Calculated properties

compound & space group & theory & O 2p electron count per atom (filled states) & occupied O 2p band center relative to the Fermi level [eV] \\
\hline
Nb2SbO6 & C2/c & r2SCAN & 4.9 & -5.83 \\